{"compound": "NiPtSi2", "space_group": "P21/m", "method": "DFT (r2SCAN)", "crystallographic density D_x [g/cm3]": 9.51, "decomposition energy (negative if stable) [meV per atom]": -7, "cohesion energy [eV/atom]": 5.51, "Fermi-level density of states [per eV per atom]": 0.34}
{"compound": "Zr5Sb2", "space_group": "No. 72", "method": "DFT (r2SCAN)", "crystallographic density D_x [g/cm3]": 7.32, "decomposition energy (negative if stable) [meV per atom]": 72, "cohesion energy [eV/atom]": 5.35, "Fermi-level density of states [per eV per atom]": 0.74}